compound, symmetry, system, method, remark, result
Ca(HSeO4)2·H2O, #14, -, r²SCAN+rVV10, -, me* 0.63 m_0
As2BTi6, #189, lattice fixed to that of Ti6BP2, DFT (LDA), -, D(E) averaged from about 0.2 eV below to about 0.2 eV above EF 0.375 states/eV per atom
CdCuO4V, #63, -, DFT (r2SCAN), -, incompressibility 116 GPa
Cu2Sb-type MnAlGe, P4/nmm, dilute Ga solute, DFT (r2SCAN), it replaces Al; with a chemical potential of -0.34 eV for the replaced atom, dissolution energy from the elemental solute -0.03 eV
BaCuO8Se2, #2, -, r²SCAN and HSE06, -, high-frequency dielectric constant 3.11; ε_ion 5.45; index of refraction (n) 1.76; n_max − n_min 0.100; below-gap reflectance 0.076; electronic contribution to the polarizability 16.4 Å³ per formula unit
Hf2Mo3N4, #164, -, PET-OMat-S (machine-learned potential), -, lowest zone-center optical phonon frequency (negative if imaginary) -37.96 cm^-1
BiIn2Sn2, #139, -, r²SCAN+rVV10, -, zz component of the Bi electric-field-gradient tensor in its principal axis system -24.0 ×10²¹ V/m²; quadrupole asymmetry parameter for bismuth 0.00; Bi NQCC (absolute value) 245 MHz; position of the highest-frequency peak in the bismuth NQR spectrum 40.8 MHz
I6K2ScTl, #146, "selenium substitutional on iodine (SeI) (site 2 of 2), 1 in every 24 substituted", r²SCAN+D3(BJ)-ATM, doubtful: it includes the strain energy of another functional's geometry, substitution energy 1.88 eV
AlKSe2, #140, "(001)-plane biaxial strain: +2.4%, cell clamped out of plane", HSE06+BSE, -, R(589 nm) 16.94 %; n at 589 nm 2.399
NbZr, #74, -, r²SCAN+D3(BJ), -, theoretical energy band gap 0.00 eV
CuAuSb3, P-6c2, -, DFT (r2SCAN), -, Sb NQCC (absolute value) 148 MHz; position of the highest-frequency peak in the antimony NQR spectrum 44.4 MHz
BSi2As, I-42d, -, DFT (PBEsol), without LO-TO splitting, highest Γ-point phonon frequency 742 cm^-1
Mg3HgTe4, I-42m, (102) surface, r²SCAN+rVV10, -, surface energy per unit area 0.41 J m-2
BBa2Pd6Sn, #166, -, DFT (r2SCAN), -, average volume per atom 20.6 Å3/atom
O15P5W, #11, -, r²SCAN+U+rVV10 shifted to the HSE06 gap, -, n(589 nm) at 26° from the a axis 1.67; nb(589 nm) 1.67; refractive index at 589 nm at 12° to the c axis 1.85
Ga5Yb, #139, -, DFT (r2SCAN), -, average volume per atom 19.4 Å3/atom